Simulation summary

Crystal & Space group & Theory & Remark & Result \\
\hline
InAlN$_2$ & P3m1, #156 & rev-vdW-DF2 & - & cell volume V 53.06 Å³; number of formula units Z 1 \\
CuSbAs$_2$ & I-42d, #122 & HISS & - & unit cell volume 382.8 Å³; number of formula units Z 4 \\
monoclinic Ga4TeSeS2 & Pm & DFT-LDA & doubtful: it relaxed to a cell whose proportions differ from the given one's by over 8% & unit cell volume 196.6 Å³; number of formula units Z 1; volume per atom 24.58 Å³ \\
VCr$_2$Ta$_3$C$_6$ & P3, #143 & DFT (PBE) & - & unit cell volume 129.6 Å³; number of atoms in the cell 12 \\
LaCoAl$_5$ & P4/mmm, #123 & r2SCAN meta-GGA & - & unit cell volume 129.2 Å³; number of formula units Z 1 \\
RuSi$_2$ & Fm-3m, #225 & PET-MAD-S 1.6 (machine-learned potential) & - & conventional cell volume 178.1 Å³; number of formula units Z 4 \\
SbInO$_3$ & R3c, #161 & r2SCAN meta-GGA & doubtful & unit cell volume (hexagonal axes) 473.6 Å³; number of atoms in the cell 30 \\
In$_4$TeSe$_2$S & P3m1, #156 & DFT-LDA & - & unit cell volume 229.2 Å³; number of formula units Z 1 \\
Gd$_2$ScAlO$_6$ & P4/mmm, #123 & MACE-MPA-0 (machine-learned potential) & - & unit cell volume 117.9 Å³; number of atoms in the cell 10 \\
Rb2MgGeTe4 & I-42m & DFT-LDA & - & unit cell volume 523.6 Å³; number of formula units Z 2 \\
magnesium selenate & Cmcm, #63 & r2SCAN meta-GGA & - & cell volume 290.1 Å³; number of formula units Z 4 \\
ordered Hf$_{0.25}$Ti$_{0.75}$O$_2$ & C2/m, #12 & r2SCAN meta-GGA & - & unit cell volume (24 atoms) 262.2 Å³ \\
HfGe & Pnma, #62 & HSE06 hybrid DFT & - & cell volume (8 atoms) 145.6 Å³ \\
MnPdTe$_4$ & P2/m, #10 & DFT (PBEsol) & - & unit cell volume (Z = 1) 143.2 Å³ \\
Th6Mn23-type Zr$_6$Fe$_{23}$ & Fm-3m, #225 & r2SCAN meta-GGA & - & volume of the conventional unit cell (116 atoms) 1622 Å³; volume per atom 13.98 Å³ \\
BaAu2GeTe4 & I222 & HSE06 hybrid DFT & - & unit cell volume (Z = 2) 549.5 Å³; volume per atom 34.34 Å³ \\
Pd3Mg7 & Im-3m & r2SCAN meta-GGA & - & unit-cell volume (40 atoms) 792.1 Å³; volume per atom 19.80 Å³ \\
stannic oxide & P6$_2$22, #180 & r2SCAN meta-GGA & doubtful & unit cell volume 204.6 Å³; number of formula units Z 3 \\
BaMgAg$_2$V$_2$O$_8$ & P-3, #147 & SCAN+rVV10 & - & cell volume V 186.2 Å³; number of atoms in the cell 14 \\
NbMo$_3$ & P4$_2$/mmc, #131 & r2SCAN+SOC & - & volume of the unit cell (8 atoms) 131.4 Å³ \\
Pb2Al2O5 & Immm & HSE06 hybrid DFT & - & unit cell volume (Z = 2) 373.8 Å³ \\
FeCo2Ir & P4/mmm & r2SCAN meta-GGA & - & volume of the unit cell 49.52 Å³; number of formula units Z 1 \\
Y$_{11}$CuGa$_{20}$O$_{48}$ & C2, #5 & r2SCANh & - & cell volume (Z = 2) 1840 Å³; volume per atom 11.50 Å³ \\
Li$_3$MnBr$_5$ & P1, #1 & r2SCAN+U & - & cell volume (9 atoms) 251.5 Å³; volume per atom 27.94 Å³ \\